Simulation summary

Task: estimate the r2SCAN+rVV10 result for C17H16Cl2N2 [P-1].
Answer: mean Bader charge (C) 0.13 e, mean Bader charge (H) 0.05 e, mean Bader charge (N) -1.25 e and mean Bader charge (Cl) -0.25 e

Q: What does DFT-r2SCAN give for Au4Pd2Y [I4/mmm]?
A: The states at the Fermi level per eV per atom of its element (Y 4d) is 0.93, the states at the Fermi level per eV per atom of its element (Pd 4d) is 0.34 and the states at the Fermi level per eV per atom of its element (Au 5d) is 0.076.

Q: What does r2SCAN+rVV10 give for cubic GaAs(110) with a M'-GdTaO4(001) overlayer?
A: The work of separation is 0.815 J/m², the shortest distance across is 1.94 Å and the interface dipole is -0.487 eV.

Task: estimate the r2SCAN with HSE06 band edges result for F on O's site in Sr2InNbO6 [P21/c] (site 4e at 0.26 0.73 0.46) (remark: further charges may be stable).
Answer: emission width at 300 K (hole capture at charge 0) 0.68 eV

Task: estimate the DFT-r2SCAN result for AlSc2N3 [C2/m].
Answer: hole mass (harmonic mean over directions) 0.429 m_e

Q: What does DFT-r2SCAN give for MgMoN2 [P63/mmc] (remark: without LO-TO splitting)?
A: The highest zone-center phonon is 794 cm⁻¹.

Task: estimate the r2SCAN+rVV10 result for monoclinic Sb2AsS2(20-1) with a fcc Al(110) overlayer.
Answer: shortest distance across 2.55 Å and interface dipole 0.0302 eV

Task: estimate the PET-MAD-S 1.6 (machine-learned potential) result for Tl2Ba2O5 [Ima2] (+2.4% biaxial strain in (001), no Poisson relaxation).
Answer: lowest optical phonon at the zone centre (negative if imaginary) -187.6 cm⁻¹

Q: What does DFT-HSE06 give for MoW4Ta [P-3m1]?
A: The formation energy is -0.08 eV per atom.

Task: estimate the DFT-r2SCAN result for Ag5ClF4 [I4/m].
Answer: hole mass (in the ab plane) 1.9 m_e and hole mass (along c) 2.2 m_e

Task: estimate the r2SCAN+rVV10 result for amorphous Si0.58B0.23P0.19O1.98 (remark: a learned potential made the glass).
Answer: harmonic heat capacity (100 K) 0.276 J/(g K), harmonic heat capacity (150 K) 0.423 J/(g K), harmonic heat capacity (200 K) 0.551 J/(g K), harmonic heat capacity (250 K) 0.660 J/(g K), harmonic heat capacity (300 K) 0.754 J/(g K) and harmonic heat capacity (400 K) 0.901 J/(g K)

Q: What does perturbation theory (r2SCAN) give for Cd2MgSe3 [Cmc21] (temperature: 600, bands: hse06, carriers: electrons, doping: 19)?
A: The electronic permittivity, as AMSET was given it is 5.5.